Simulation summary

r2SCAN+rVV10 run on SrPdBi (Pnma) finished: volume-normalized absorption cross section of a small nanosphere in water (400–700 nm) = 14 μm²/μm³, volume-normalized absorption cross section of a small nanosphere in water (700–1350 nm) = 12 μm²/μm³
DFT-r2SCAN run on tetragonal Ba2Ga3Pt4Si (P-4m2, #115) finished: volume-normalized absorption cross section of a small nanosphere in water (400–700 nm) = 26 μm²/μm³, volume-normalized absorption cross section of a small nanosphere in water (700–1350 nm) = 5.1 μm²/μm³
DFT-r2SCAN run on tetragonal AuMg4Zn (I422, #97) finished: volume-normalized absorption cross section of a small nanosphere in water (400–700 nm) = 11 μm²/μm³, volume-normalized absorption cross section of a small nanosphere in water (700–1350 nm) = 1.5 μm²/μm³
DFT-r2SCAN run on tetragonal Pt3Si (I4/mcm, #140) finished: volume-normalized absorption cross section of a small nanosphere in water (400–700 nm) = 12 μm²/μm³, volume-normalized absorption cross section of a small nanosphere in water (700–1350 nm) = 4.0 μm²/μm³
DFT-r2SCAN run on tetragonal Ca2PdPt4Si3 (P-4m2, #115) finished: volume-normalized absorption cross section of a small nanosphere in water (400–700 nm) = 23 μm²/μm³, volume-normalized absorption cross section of a small nanosphere in water (700–1350 nm) = 6.2 μm²/μm³
DFT-r2SCAN run on tetragonal BaSn3Zn (I4mm, #107) finished: volume-normalized absorption cross section of a small nanosphere in water (400–700 nm) = 12 μm²/μm³, volume-normalized absorption cross section of a small nanosphere in water (700–1350 nm) = 5.0 μm²/μm³
DFT-r2SCAN run on Sc4Rh2Ag (R-3m) finished: volume-normalized absorption cross section of a small nanosphere in water (400–700 nm) = 19 μm²/μm³, volume-normalized absorption cross section of a small nanosphere in water (700–1350 nm) = 6.3 μm²/μm³